Compound & Symmetry & Method & max. phonon frequency [cm⁻¹] & First moment of the normalized phonon density of states [cm⁻¹] & Debye temperature Θ$_{D}$ based on the mean phonon frequency ⟨ω⟩ [K] & Maximum phonon gap width Δω$_{max}$ [cm⁻¹] & Vibrational energy at 0 K [meV atom⁻¹] & Specific heat capacity at constant volume c$_{V}$ (T = 298 K) [J g⁻¹ K⁻¹] \\
\hline
MgBeTe$_{2}$ & I$\bar{4}$2d & r²SCAN+rVV10 & 464 & 214 & 410 & 99 & 39.8 & 0.308 \\